Formula  Symmetry  System  Method  Remark  Result
hexagonal Nb4GeC2As  P-6m2  -  r2SCAN  -  C11 322 GPa; C12 143 GPa; C13 159 GPa; C33 329 GPa; C44 178 GPa
rutile germanium(IV) oxide  P42/mnm  complex formed by an oxygen-site vacancy and a gallium substitutional on germanium  HSE06  shallow levels aren't counted  maximum stable charge 1 e; lowest stable q -1 e
monoclinic SrCrCoPdP3  Pc  -  r2SCAN  the magnetic order is undecided  largest local moment 2.47 μB; magnetization 0.20 T; magnitude of the spin polarization at the Fermi level 6 %; FM stabilisation energy against the most favourable competing order -6 meV per magnetic atom
monoclinic Cu3VO6  C2/c  -  r2SCAN  -  ΔEf -1.10 eV per atom
triclinic BaZnSi3O8  P-1  at 300 K  r2SCAN  -  κ_lat 1.6 W/mK; lattice thermal conductivity κ_pure of isotopically pure material 1.6 W/mK; lattice thermal conductivity at a crystallite size of 100 nm 1.4 W/mK; phonon thermal diffusivity 0.86 mm²/s; ρc_v 1.90 MJ/(m³ K); heat-capacity-weighted relative anharmonic linewidth (% of phonon frequency) 3.8
rhombohedral CuScOS  R-3m  at 300 K  r2SCAN  -  κ_lat 2.7 W/mK; lattice thermal conductivity κ_pure of isotopically pure material 2.8 W/mK; lattice thermal conductivity at a crystallite size of 100 nm 2.2 W/mK; phonon thermal diffusivity 1.0 mm²/s; ρc_v 2.63 MJ/(m³ K); heat-capacity-weighted relative anharmonic linewidth (% of phonon frequency) 5.4
monoclinic ordered In0.25Ga0.75N  Cm  nitrogen antisite on the indium site  r2SCAN with HSE06 band edges  -  (1+/0) CTL above the VBM 1.74 eV; (1+/0) CTL below the CBM 0.44 eV
rhombohedral CaMgBiI  R-3m  -  r2SCAN+rVV10  -  mean Bader charge on calcium atoms 1.48 e; mean Bader charge on magnesium atoms 1.53 e; mean Bader charge on bismuth atoms -2.23 e; mean Bader charge on iodine atoms -0.78 e
Ti2ZnN  P63/mmc  +2% biaxial strain in the (0001) plane  HSE06  -  lowest optical phonon frequency at Γ (imaginary shown as negative) 85.15 cm⁻¹
orthorhombic CaBi2O5  Pbca  -  AMSET (on r2SCAN's bands)  -  electron drift mobility in the PV cell 33.7 cm²/(V s); hole mobility (μh) of the cell's absorber 1.3 cm²/(V s)
W3S8O  Cmmm  at 2 GPa  PBEsol  -  lowest optical phonon frequency at Γ (imaginary shown as negative) -443.7 cm⁻¹
orthorhombic BaTeS3  Pna21  -  r2SCAN+rVV10  -  Ba 5p orbital occupancy per atom 6.0; Ba 5p-band center vs. VBM (occupied states) -12.34 eV; Te 5s orbital occupancy per atom 1.8; Te 5s-band center vs. VBM (occupied states) -11.84 eV; Te 5p orbital occupancy per atom 3.1; S 3p orbital occupancy per atom 4.9
triclinic Hf15SiO32  P1  -  r2SCAN  -  ΔEf -3.71 eV per atom
rhombohedral K2Mn3Cl8  R-3m  -  r2SCAN+U+rVV10  -  magnetic moment 1.15 μB per atom
tetragonal Sc3Mg2Cu  P4/mmm  -  r2SCAN  -  lightness in the CIE L*a*b* color space 79; a* 0.00; b* 7; chroma (C*ab) 7
tetragonal Ti4VAu3  P4/mmm  -  r2SCAN  -  titanium 3d density of states at the Fermi energy per eV per titanium atom 1.15; vanadium 3d density of states at the Fermi energy per eV per vanadium atom 1.16; gold 5d density of states at the Fermi energy per eV per gold atom 0.13